{"formula": "HfZr₂N₄", "sg": "Pnma, #62", "xc": "DFT (r2SCAN)", "atomic volume [Å³/atom]": 12.1}
{"formula": "SrMg₃Ga", "sg": "P2₁/m, #11", "xc": "DFT (r2SCAN)", "electron–phonon coupling constant times mean square phonon energy (r2SCAN, including any spin–orbit correction) [meV²]": 102, "logarithmic average phonon frequency ω_log in r2SCAN, including any spin-orbit correction [meV]": 14.1}
{"formula": "BaGd2Sc2O7", "sg": "P42/mnm", "xc": "DFT (r2SCAN)", "remark": "without LO-TO splitting", "top zone-centre optical mode [cm⁻¹]": 716}
{"formula": "Ba₂Ca₂SbAsO", "sg": "I4mm, #107", "xc": "r²SCAN + SOC", "spin-splitting energy ΔE (VB) [meV]": 0.00, "spin splitting of the conduction band [meV]": 0.00}
{"formula": "tetragonal Ca₃Mn₂O₇", "xc": "DFT (r2SCAN)", "mean Mn spin magnetic moment including the spin polarization it induces [μB]": 2.93}
{"formula": "MgInSn₄", "sg": "C2/m, #12", "xc": "DFT (r2SCAN)", "principal component of the electric field gradient at the magnesium site [×10²¹ V/m²]": -1.12, "quadrupole asymmetry parameter for magnesium": 0.51, "magnitude of e²qQ/h at the Mg site [MHz]": 5.41, "frequency of the uppermost Mg NQR line [MHz]": 1.55, "principal component of the electric field gradient at the indium site [×10²¹ V/m²]": -9.71, "quadrupole asymmetry parameter for indium": 0.63}
{"formula": "RhCu₄", "sg": "I4/mmm, #139", "xc": "DFT-PBEsol", "DOS near E_F (about ±0.2 eV) [states/eV per atom]": 0.800, "VRH shear modulus G [GPa]": 61.13, "VRH Young's modulus [GPa]": 165.4, "C11 [GPa]": 259.1, "C12 [GPa]": 142.0, "C13 [GPa]": 171.8}
{"formula": "HgCd₂Sn₂Te₅", "sg": "Imm2, #44", "case": "using the HgPb₂Sn₂Te₅ cell parameters", "xc": "PET-OMAD-S (machine-learned potential)", "lowest ω_opt(Γ) (< 0 if imaginary) [cm⁻¹]": 13.20}
{"formula": "ordered ZnSe₀.₈S₀.₂", "sg": "R3m, #160", "xc": "r²SCAN with independent particles and HSE06's gap, at long wavelengths", "independent-particle birefringence Δn in the long-wavelength limit": 0.002, "zero-frequency IPA refractive index n(0)": 2.43}
{"formula": "D019 Ti3Sn", "sg": "P63/mmc", "case": "no spin", "xc": "DFT (r2SCAN)", "atomic volume [Å³/atom]": 17.8}
{"formula": "CaLaAgF6", "sg": "P3", "case": "electrons", "xc": "HSE06 + SOC", "absolute Seebeck coefficient S(T = 900 K) at doping level N = 1e+18 cm⁻³ [μV K⁻¹]": -588, "absolute Seebeck coefficient S(T = 900 K) at doping level N = 1e+19 cm⁻³ [μV K⁻¹]": -391, "absolute Seebeck coefficient S(T = 900 K) at doping level N = 1e+20 cm⁻³ [μV K⁻¹]": -201, "absolute Seebeck coefficient S(T = 900 K) at doping level N = 1e+21 cm⁻³ [μV K⁻¹]": -63}
{"formula": "melt-quenched amorphous Si₅₇H₂₆N₁₇ (density 2.455 g/cm³)", "xc": "r²SCAN+rVV10", "remark": "a learned potential made the glass", "calculated pressure [GPa]": 5.9}
{"formula": "MnSbS₂Br", "sg": "C2/m, #12", "xc": "r²SCAN+rVV10", "K_0 [GPa]": 42}
{"formula": "Ti₂VO₆", "sg": "Pnnm, #58", "case": "(1 0 0) face, 4.7 Å thick layer", "xc": "HSE12s", "remark": "doubtful: this k-mesh is coarse for a metal", "surface electron affinity [eV]": 4.89}
{"formula": "LiGeSe2", "sg": "P-1", "xc": "DFT (r2SCAN)", "B/G": 1.77, "compressional wave velocity [km/s]": 3.05, "shear wave velocity [km/s]": 1.73, "Debye sound velocity v_D [km/s]": 1.93, "characteristic Debye temperature Θ [K]": 199, "theoretical minimum κ_L [W/(m K)]": 0.44}
{"formula": "TiVO₃", "sg": "R-3, #148", "case": "temp. 600 K", "xc": "r²SCAN+U", "50% quantile of the κ_L-weighted phonon frequency distribution for a 100 nm grain size [cm⁻¹]": 118, "90% quantile of the κ_L-weighted phonon frequency distribution for a 100 nm grain size [cm⁻¹]": 274}